DFT results

At the DFT (r2SCAN) level, Mg<sub>2</sub>Ag<sub>7</sub>Sn<sub>2</sub>Sb (magnesium silver tin antimonide) (Cmmm, #65) shows a d<sub>NN</sub>(Mg–Ag) of 2.83 Å, a d<sub>NN</sub>(Ag–Sn) of 2.86 Å and a d<sub>NN</sub>(Ag–Sb) of 2.96 Å. According to DFT (r2SCAN), ScIn<sub>3</sub>S<sub>6</sub> (scandium indium sulfide) (R3, #146) has a d<sub>NN</sub>(In–S) of 2.56 Å and a d<sub>NN</sub>(Sc–S) of 2.56 Å. According to r²SCAN+U, CsAgNiF<sub>5</sub> (cesium silver nickel fluoride) (Imma, #74) has a d<sub>NN</sub>(Ni–F) of 1.99 Å, a d<sub>NN</sub>(Ag–F) of 2.06 Å and a d<sub>NN</sub>(Cs–F) of 2.94 Å. According to DFT (r2SCAN), monoclinic ruthenium tetraphosphide has a P–P nearest-neighbor distance of 2.18 Å and a d<sub>NN</sub>(Ru–P) of 2.37 Å. According to DFT (r2SCAN), Na2Sc2NpS6 (C2/m) has a d<sub>NN</sub>(Sc–S) of 2.59 Å, a d<sub>NN</sub>(Np–S) of 2.68 Å and a d<sub>NN</sub>(Na–S) of 2.86 Å. According to DFT (r2SCAN), intermetallic Sr<sub>6</sub>Pt<sub>11</sub>Sn<sub>12</sub> (Ibam, #72) has a d<sub>NN</sub>(Pt–Sn) of 2.64 Å and a d<sub>NN</sub>(Sr–Pt) of 3.21 Å. According to DFT (r2SCAN), Ca<sub>3</sub>Co<sub>2</sub>Ge<sub>7</sub> (calcium cobalt germanide) (Cmmm, #65) has a d<sub>NN</sub>(Co–Ge) of 2.30 Å and a d<sub>NN</sub>(Ca–Ge) of 2.99 Å. At the DFT (r2SCAN) level, intermetallic Ca<sub>3</sub>CuZn<sub>8</sub> (R3m, #160) shows a Zn–Zn nearest-neighbor distance of 2.61 Å, a d<sub>NN</sub>(Cu–Zn) of 2.81 Å and a d<sub>NN</sub>(Ca–Zn) of 3.02 Å. According to r²SCAN+rVV10, Pb2MgSnS5 (Cmc21) has a d<sub>NN</sub>(Sn–S) of 2.34 Å, a d<sub>NN</sub>(Mg–S) of 2.51 Å and a d<sub>NN</sub>(Pb–S) of 2.76 Å. At the DFT (r2SCAN) level, intermetallic Sr<sub>2</sub>GaAl (P2<sub>1</sub>/m, #11) shows a d<sub>NN</sub>(Ga–Al) of 2.60 Å and a d<sub>NN</sub>(Sr–Al) of 3.38 Å. According to DFT (r2SCAN), LiSi2BO6 (Ibam) has a d<sub>NN</sub>(B–O) of 1.47 Å, a d<sub>NN</sub>(Si–O) of 1.61 Å and a d<sub>NN</sub>(Li–O) of 1.97 Å. At the r²SCAN+rVV10 level, TaHg<sub>3</sub>Se<sub>2</sub>F<sub>6</sub> (C2/m, #12) shows a d<sub>NN</sub>(Ta–F) of 1.91 Å and a d<sub>NN</sub>(Hg–Se) of 2.48 Å. At the DFT (r2SCAN) level, intermetallic Zn<sub>3</sub>Sn (P-1, #2) shows a Zn–Zn nearest-neighbor distance of 2.55 Å and a d<sub>NN</sub>(Zn–Sn) of 2.72 Å. According to DFT (r2SCAN), AuAc<sub>2</sub>As<sub>2</sub>O (C2/m, #12) has an As–As nearest-neighbor distance of 2.46 Å, a d<sub>NN</sub>(Ac–O) of 2.53 Å and a d<sub>NN</sub>(Au–As) of 2.54 Å. At the r²SCAN+rVV10 level, C<sub>13</sub>H<sub>8</sub>Br<sub>3</sub>CuN<sub>2</sub>O (Pc, #7) shows a d<sub>NN</sub>(N–H) of 1.01 Å, a d<sub>NN</sub>(H–C) of 1.08 Å, a d<sub>NN</sub>(N–C) of 1.32 Å, a C–C nearest-neighbor distance of 1.37 Å, a d<sub>NN</sub>(C–O) of 1.37 Å and a d<sub>NN</sub>(C–Br) of 1.89 Å. At the r²SCAN+rVV10 level, C<sub>4</sub>H<sub>4</sub>BrN<sub>2</sub>O<sub>3</sub>Rb (P2<sub>1</sub>/c, #14) shows a d<sub>NN</sub>(N–H) of 1.03 Å, a d<sub>NN</sub>(C–H) of 1.09 Å, a d<sub>NN</sub>(C–O) of 1.22 Å, a d<sub>NN</sub>(H–Br) of 2.24 Å and a d<sub>NN</sub>(Rb–O) of 2.91 Å. According to DFT (r2SCAN), Zr<sub>4</sub>AsP<sub>2</sub> (Cmcm, #63) has a d<sub>NN</sub>(Zr–P) of 2.50 Å and a d<sub>NN</sub>(Zr–As) of 2.71 Å. At the r²SCAN+rVV10 level, C14H10FNOS (P-1) shows a d<sub>NN</sub>(C–H) of 1.08 Å, a d<sub>NN</sub>(C–N) of 1.30 Å, a d<sub>NN</sub>(C–O) of 1.35 Å, a d<sub>NN</sub>(C–F) of 1.36 Å, a C–C nearest-neighbor distance of 1.38 Å and a d<sub>NN</sub>(C–S) of 1.72 Å. According to DFT (r2SCAN), La5Ga2As (I4/mcm) has a Ga–Ga nearest-neighbor distance of 3.02 Å, a d<sub>NN</sub>(La–Ga) of 3.14 Å and a d<sub>NN</sub>(La–As) of 3.24 Å. At the DFT (r2SCAN) level, K<sub>2</sub>NpP<sub>2</sub>O<sub>8</sub> (P-3, #147) shows a d<sub>NN</sub>(P–O) of 1.51 Å, a d<sub>NN</sub>(Np–O) of 2.25 Å and a d<sub>NN</sub>(K–O) of 2.62 Å. At the DFT (r2SCAN) level, intermetallic Ag<sub>3</sub>Au<sub>4</sub> (I4/mmm, #139) shows a d<sub>NN</sub>(Ag–Au) of 2.85 Å. At the DFT (r2SCAN) level, intermetallic CoCuZnGa (P4mm, #99) shows a d<sub>NN</sub>(Co–Ga) of 2.45 Å, a d<sub>NN</sub>(Co–Zn) of 2.52 Å and a d<sub>NN</sub>(Cu–Zn) of 2.54 Å. According to DFT (r2SCAN), CrFe2Pt (I4/mmm) has a d<sub>NN</sub>(Cr–Pt) of 2.63 Å and a Fe–Fe nearest-neighbor distance of 2.63 Å. According to r²SCAN+U, Mn<sub>6</sub>P<sub>7</sub>O<sub>24</sub> (P2<sub>1</sub>/m, #11) has a d<sub>NN</sub>(P–O) of 1.49 Å and a d<sub>NN</sub>(Mn–O) of 2.03 Å.